Compound  Space group  Method  Result
rhombohedral Ge₅Zn₃  R3̄m  GGA-PBEsol  conventional cell volume (hexagonal axes, Z = 3) 424.1 Å³
rhombohedral Fe₃MoO₆  R3̄  HSE  conventional cell volume (hexagonal axes) 327.6 Å³; number of atoms in the cell 30
tetragonal AuBr₅Cs₂  I4mm  r2SCAN+rVV10  conventional cell volume 594.2 Å³; number of atoms in the cell 16; volume per atom 37.14 Å³
trigonal Cl₉Mn₂SnTl₃  P3̄m1  r2SCAN+U+rVV10  conventional cell volume (15 atoms) 412.8 Å³; volume per atom 27.52 Å³
orthorhombic S  Cmcm  HSE06+D3  conventional cell volume 206.2 Å³; number of atoms in the cell 8
rhombohedral MgMnO₆Ti₂  R3  HSE  conventional cell volume (hexagonal axes) 314.7 Å³; number of formula units Z 3
cubic Li₂O₄W  Fd3̄m  PBE0  conventional cell volume 606.5 Å³; number of formula units Z 8; volume per atom 10.83 Å³
triclinic CdGeIn₁₀Se₆Te₁₂  P1  r2SCAN+rVV10  conventional cell volume 1005 Å³; number of atoms in the cell 30
hexagonal Al₂CuIr  P6̄m2  LDA  conventional cell volume 53.80 Å³; number of atoms in the cell 4
MgZn2S2Se  I-4m2  PET-OMat-S (machine-learned potential)  conventional cell volume 267.5 Å³; number of atoms in the cell 12
rhombohedral Al₂AsB₃P₄  R3m  GGA-PBEsol  conventional cell volume (hexagonal axes, 30 atoms) 458.6 Å³
monoclinic K₂Pb₂Se₂Te  C2/c  r2SCAN+rVV10  conventional cell volume (28 atoms) 1032 Å³
trigonal MoNb₄Ti  P3̄m1  r2SCAN+SOC  conventional cell volume 103.9 Å³; number of formula units Z 1; volume per atom 17.31 Å³
tetragonal Na₂O₄Te  I4/mmm  GGA-PBEsol  conventional cell volume 184.0 Å³; number of atoms in the cell 14; volume per atom 13.14 Å³
tetragonal FeIr₆W  P4/mmm  MACE-MPA-0 (machine-learned potential)  conventional cell volume 116.0 Å³; number of atoms in the cell 8; volume per atom 14.50 Å³
InSb  -  PET-OMat-S+D3(BJ) (machine-learned potential)  conventional cell volume 281.5 Å³; number of formula units Z 4
InSbO4  P3121  MACE-MPA-0 (machine-learned potential)  conventional cell volume (Z = 3) 341.5 Å³
orthorhombic As₄GaIn₄P  Imm2  GGA-PBEsol  conventional cell volume 528.4 Å³; number of atoms in the cell 20
Cd8Se3Te5  P3m1  r²SCAN  conventional cell volume 524.8 Å³; number of formula units Z 1
tetragonal Ac₂O₂Sn  I4/mmm  r2SCAN+rVV10  conventional cell volume 259.4 Å³; number of atoms in the cell 10
tetragonal TiW  P4/mmm  r²SCAN  conventional cell volume 33.00 Å³; number of formula units Z 1
triclinic Si₃H₃OBr₇·2H₂O  P1  r2SCAN+D4  conventional cell volume (Z = 1) 430.0 Å³; volume per atom 21.50 Å³
trigonal Hf₂O₉Sr₃Ti  P3̄m1  GGA-PBEsol  conventional cell volume 196.1 Å³; number of atoms in the cell 15
tetragonal MoN₃Ti₂  P4/mmm  MACE-MPA-0 (machine-learned potential)  conventional cell volume 70.62 Å³; number of formula units Z 1
monoclinic ScSi₂Ti  P2₁/m  r²SCAN  conventional cell volume 130.6 Å³; number of atoms in the cell 8; volume per atom 16.32 Å³
rhombohedral AlAsGaSb  R3m  r²SCAN  conventional cell volume (hexagonal axes) 313.5 Å³; number of atoms in the cell 12
monoclinic GeN₂OSi  Cm  PET-OMAD-S (machine-learned potential)  conventional cell volume (Z = 4) 256.2 Å³
rhombohedral AsBiGaIn  R3m  r²SCAN  conventional cell volume (hexagonal axes) 362.0 Å³; number of atoms in the cell 12; volume per atom 30.16 Å³
tetragonal Pd₂Ta₃  I4/mmm  r²SCAN  conventional cell volume (10 atoms) 166.9 Å³
monoclinic Nb₂Se₅  C2/m  r2SCAN+rVV10  conventional cell volume (Z = 8) 1281 Å³
ZrO2  P42/nmc  r²SCAN  conventional cell volume (Z = 2) 67.84 Å³
fluorite-type NbH2  Fm-3m  r2SCAN+rVV10  conventional cell volume (Z = 4) 93.36 Å³